First-principles data

Compound & Symmetry & Theory & Computed direct band gap [eV] & Computed fundamental gap including spin–orbit effects [eV] \\
\hline
C$_{10}$H$_4$CuN$_5$O$_2$ & P$\bar{1}$ & DFT-HSE06 & 1.92 & 1.87 \\